r²SCAN+U run on MoO6Sr4 (C2/c, #15), (11-1) surface plane, Sr2O2 termination above Sr finished: tensile surface stress averaged over directions = -0.2 N/m
r²SCAN + SOC run on Rb2YAcS4 (P2/m) finished: r2SCAN gap with the coupling = 2.78 eV
a dielectric-dependent hybrid + SOC run on NaTaO3/KTaO3 on CaSnO3(001) (remark: this method failed a lab check: barrier for electrons) finished: electron barrier from the first layer into the second = -0.408 eV
Stillinger-Weber (force field) run on HgSSeZn (Pm, #6) finished: shear modulus (Hill average) = 25.43 GPa, Young's modulus (Hill average) = 68.04 GPa, Poisson's ratio (Hill average) = 0.338, longitudinal speed of sound in a polycrystal = 3.975 km/s, transverse speed of sound in a polycrystal = 1.966 km/s, elastic Debye temperature = 228.4 K
DFT-HSE06 run on ordered Hf0.5Zr0.5O2 (P-4m2, #115), Zr interstitial (remark: further charges may be stable) finished: transition level above valence band (+1/0) = 4.49 eV, transition level below conduction band (+1/0) = 1.47 eV
DFT-r2SCAN run on Hf4Ti3 (P63/m, #176) finished: plasma frequency = 2.69 eV, rms Fermi velocity = 2.64 ×10⁵ m/s, resistivity times mean free path = 19.5 ×10⁻¹⁶ Ω m², lowest plasma frequency = 2.44 eV, highest plasma frequency = 3.13 eV, resistivity times mean free path along best axis = 14.5 ×10⁻¹⁶ Ω m²
the study of a defect (r²SCAN+rVV10, against HSE06's band edges) run on GaHgSbTe (R3m, #160), interstitial Pd atom finished: defect's formation energy in mid-gap, under the growth that favours it = 1.45 eV
DFT-r2SCAN run on Sc5Si6Y5 (Amm2, #38) finished: states at the Fermi level per eV per atom of its element (Y 4d) = 0.66, states at the Fermi level per eV per atom of its element (Sc 3d) = 0.95, states at the Fermi level per eV per atom of its element (Si 3p) = 0.084
DFT-r2SCAN run on Al9Co2Y (P6/mmm, #191) finished: states at the Fermi level = 0.34 per eV per atom
Boltzmann equation in PET-MAD, on a structure that the potential relaxed and DFT didn't run on Ir2Se3Sn (P21, #4), temperature: 300 finished: mean lattice thermal conductivity at 300 K by the Boltzmann equation in a learned potential = 9.04 W/(m K), lattice thermal conductivity in its best direction at 300 K by the Boltzmann equation in a learned potential = 9.36 W/(m K), lattice thermal conductivity in its worst direction at 300 K by the Boltzmann equation in a learned potential = 8.59 W/(m K), ratio of the best direction's lattice thermal conductivity to the worst's at 300 K by the Boltzmann equation in a learned potential = 1.09, mean lattice thermal conductivity with one isotope of each element at 300 K by the Boltzmann equation in a learned potential = 9.29 W/(m K), mean width of the phonons, as a share of their frequency, at 300 K by the Boltzmann equation in a learned potential = 0.51 %
r²SCAN+rVV10 with HSE06 band edges run on As2K4Zn (R-3m, #166), Zn on the K site, 6c site (0, 0, 0.38) (remark: further charges may be stable) finished: transition level above valence band (+1/-1) = 1.12 eV, transition level below conduction band (+1/-1) = 0.31 eV
r²SCAN shifted to the HSE06 gap run on F6GaK2Sc (Fm-3m, #225) finished: refractive index at long wavelengths = 1.57, electronic permittivity = 2.45, refractive index at 589 nm = 1.59, Abbe number = 29, onset of direct absorption at 1 per μm = 5.09 eV, computed onset above band gap = 0.00 eV
DFT-r2SCAN run on Y3SiSe2 (Immm), (001) surface finished: surface energy = 0.71 J/m²
r²SCAN+rVV10 run on Br5LiSrTl2 (Cmc21, #36) finished: hole mass (along a) = 0.40 m_e, hole mass (along c) = 1.0 m_e, hole mass (along b) = 48 m_e
DFT-HSE06 run on monoclinic HfO2 (P21/c, #14), Zr–Sr complex (Zr_Hf–Sr_Hf) (remark: the host may rearrange around Sr_Hf–Zr_Hf(+2); the host may rearrange around Sr_Hf–Zr_Hf(+1)) finished: transition level above valence band (+2/+1) = 0.28 eV, transition level below conduction band (+2/+1) = 5.41 eV
r²SCAN+rVV10 run on Ba2PaPdS5 (Cmc21, #36) finished: states at the Fermi level = 0.26 per eV per atom